DFT results

1. Ba2SrCu3F14 in C2/c: r²SCAN ∂E$_{g}$/∂p -11.8 meV/GPa, calculated volume deformation potential of the band gap a$_{V}$ 0.79 eV, calculated change in the smallest direct energy gap per unit volumetric strain 0.77 eV, d ln M/d ln V 0.03, bulk modulus 67.2 GPa
2. Ba2 H6 Mn1 O16 P4 in P2$_{1}$/c: r2SCAN+U ∂E$_{g}$/∂p 15.5 meV/GPa, calculated volume deformation potential of the band gap a$_{V}$ -0.90 eV, calculated change in the smallest direct energy gap per unit volumetric strain -0.91 eV, d ln M/d ln V 0.00, bulk modulus 58.3 GPa
3. Co1 O4 Zn3 in Pmn2$_{1}$: r2SCAN+U ∂E$_{g}$/∂p 6.7 meV/GPa, calculated volume deformation potential of the band gap a$_{V}$ -1.00 eV, calculated change in the smallest direct energy gap per unit volumetric strain -1.12 eV, d ln M/d ln V 0.03, bulk modulus 149 GPa
4. I3 Na1 O8 in P-4: r²SCAN ∂E$_{g}$/∂p -71.2 meV/GPa, calculated volume deformation potential of the band gap a$_{V}$ 1.35 eV, calculated change in the smallest direct energy gap per unit volumetric strain 1.37 eV, bulk modulus 18.9 GPa